## CdS (space group P42/mnm)
PBEsol results
unit cell volume (8 atoms): 209.3 Å³

## CaNiLiGa (space group R3m)
PBEsol results
volume of the unit cell (hexagonal axes, 12 atoms): 219.0 Å³